Simulation summary

r2SCAN+rVV10 predicts that CsRb2TlCl4 in P2/m, #10 has a nearest neighbours (Rb–Cl) of 3.22 Å, a nearest neighbours (Tl–Cl) of 3.27 Å and a nearest neighbours (Cs–Cl) of 3.37 Å.

r²SCAN gives LaCu4Si2 in Cmmm, #65 a nearest neighbours (Cu–Si) of 2.38 Å and a nearest neighbours (La–Cu) of 3.18 Å.

r²SCAN predicts that ZrSi64 in P-43m, #215 has a nearest neighbours (Si–Si) of 2.31 Å and a nearest neighbours (Zr–Si) of 2.52 Å.

r2SCAN+rVV10 gives HfTeSe in C2/m, #12 a nearest neighbours (Hf–Se) of 2.66 Å and a nearest neighbours (Hf–Te) of 2.89 Å.

r2SCAN+rVV10 gives C15H13KN2OS2 in P-1 a nearest neighbours (C–H) of 1.08 Å, a nearest neighbours (C–N) of 1.32 Å, a nearest neighbours (C–O) of 1.35 Å, a nearest neighbours (C–C) of 1.36 Å, a nearest neighbours (C–S) of 1.69 Å and a nearest neighbours (K–O) of 2.82 Å.

r2SCAN+rVV10 gives CaEuAuBi in F-43m, #216 a nearest neighbours (Ca–Bi) of 3.30 Å and a nearest neighbours (Eu–Au) of 3.30 Å.

r²SCAN gives Ra2CePtO6 in Fm-3m, #225 a nearest neighbours (Pt–O) of 2.03 Å, a nearest neighbours (Ce–O) of 2.23 Å and a nearest neighbours (Ra–O) of 3.01 Å.

r²SCAN predicts that Sc4GeSbSe2 in P2/m, #10 has a nearest neighbours (Sc–Ge) of 2.72 Å, a nearest neighbours (Sc–Se) of 2.76 Å and a nearest neighbours (Sc–Sb) of 2.84 Å.

r²SCAN gives NiPt5 in C2/m, #12 a nearest neighbours (Pt–Pt) of 2.71 Å and a nearest neighbours (Ni–Pt) of 2.73 Å.

r²SCAN gives La2FeRuAs2O2 in P-4m2 a nearest neighbours (La–O) of 2.38 Å, a nearest neighbours (Fe–As) of 2.43 Å and a nearest neighbours (Ru–As) of 2.43 Å.

r2SCAN+rVV10 gives TlNiNpSe3 in P2_1/m, #11 a nearest neighbours (Ni–Se) of 2.38 Å, a nearest neighbours (Np–Se) of 2.84 Å and a nearest neighbours (Tl–Se) of 3.27 Å.

r²SCAN gives Mn6Sn2CN in P4/mmm a nearest neighbours (Mn–C) of 2.00 Å, a nearest neighbours (Mn–N) of 2.01 Å and a nearest neighbours (Mn–Sn) of 2.87 Å.

r²SCAN gives ZnTcF6 in P-31c, #163 a nearest neighbours (Tc–F) of 1.94 Å and a nearest neighbours (Zn–F) of 2.02 Å.

r2SCAN+rVV10 predicts that LiBaSbSe3 in Pbam, #55 has a nearest neighbours (Li–Se) of 2.47 Å, a nearest neighbours (Sb–Se) of 2.57 Å and a nearest neighbours (Ba–Se) of 3.20 Å.

r2SCAN+rVV10 predicts that Pb2TeBr2 in P-3m1 has a nearest neighbours (Pb–Br) of 3.05 Å and a nearest neighbours (Pb–Te) of 3.25 Å.

r2SCAN+rVV10 gives C14H10ClN3O3S in P-1, #2 a nearest neighbours (H–N) of 1.02 Å, a nearest neighbours (C–H) of 1.08 Å, a nearest neighbours (C–O) of 1.22 Å, a nearest neighbours (O–N) of 1.23 Å, a nearest neighbours (C–N) of 1.34 Å and a nearest neighbours (C–C) of 1.38 Å.

r²SCAN gives NaAcTc2O8 in I-4, #82 a nearest neighbours (Tc–O) of 1.77 Å, a nearest neighbours (Ac–O) of 2.57 Å and a nearest neighbours (Na–O) of 2.58 Å.

r²SCAN predicts that BaMg12 in I4/mmm, #139 has a nearest neighbours (Mg–Mg) of 2.97 Å and a nearest neighbours (Ba–Mg) of 3.77 Å.

r²SCAN predicts that La4Ru3C5 in C2/m, #12 has a nearest neighbours (C–C) of 1.34 Å, a nearest neighbours (Ru–C) of 1.94 Å and a nearest neighbours (La–C) of 2.56 Å.

r²SCAN predicts that Li8USe6 in R-3, #148 has a nearest neighbours (Li–Se) of 2.52 Å and a nearest neighbours (U–Se) of 2.85 Å.

r²SCAN predicts that Sr6Al2Bi in Immm has a nearest neighbours (Al–Al) of 2.61 Å, a nearest neighbours (Sr–Al) of 3.28 Å and a nearest neighbours (Sr–Bi) of 3.53 Å.

r²SCAN predicts that BaPd2Zn9 in I4_1/amd, #141 has a nearest neighbours (Pd–Zn) of 2.59 Å and a nearest neighbours (Ba–Zn) of 3.41 Å.

r²SCAN gives Ac(SeO4)Cl in C2/m, #12 a nearest neighbours (Se–O) of 1.62 Å, a nearest neighbours (Ac–O) of 2.51 Å and a nearest neighbours (Ac–Cl) of 2.91 Å.

r2SCAN+rVV10 gives Ca4SbNSe in Cmcm, #63 a nearest neighbours (Ca–N) of 2.35 Å, a nearest neighbours (Ca–Sb) of 3.08 Å and a nearest neighbours (Ca–Se) of 3.11 Å.

r²SCAN predicts that CuMg3O4 in Cmmm, #65 has a nearest neighbours (Cu–O) of 1.97 Å and a nearest neighbours (Mg–O) of 2.04 Å.

r2SCAN+rVV10 predicts that In2GaI5 in Cm, #8 has a nearest neighbours (Ga–I) of 2.54 Å and a nearest neighbours (In–I) of 3.14 Å.

r²SCAN predicts that Ba2Au5Ge in Imm2 has a nearest neighbours (Au–Ge) of 2.57 Å and a nearest neighbours (Ba–Au) of 3.39 Å.

r2SCAN+rVV10 predicts that RbK2CdCl5 in Immm, #71 has a nearest neighbours (Cd–Cl) of 2.52 Å, a nearest neighbours (K–Cl) of 3.04 Å and a nearest neighbours (Rb–Cl) of 3.65 Å.

r2SCAN+rVV10 predicts that C12H17N3O3 in P-1 has a nearest neighbours (H–N) of 1.02 Å, a nearest neighbours (C–H) of 1.08 Å, a nearest neighbours (C–O) of 1.23 Å, a nearest neighbours (O–N) of 1.24 Å and a nearest neighbours (C–N) of 1.35 Å.

r2SCAN+rVV10 gives K2ZnTe2 in Ibam, #72 a nearest neighbours (Zn–Te) of 2.69 Å and a nearest neighbours (K–Zn) of 3.47 Å.

r²SCAN gives LaPtZn in P-6m2 a nearest neighbours (Pt–Zn) of 2.56 Å and a nearest neighbours (La–Pt) of 3.23 Å.

r2SCAN+rVV10 gives C2H12B2N2 in P2_1/c, #14 a nearest neighbours (H–N) of 1.02 Å, a nearest neighbours (C–H) of 1.09 Å and a nearest neighbours (H–B) of 1.22 Å.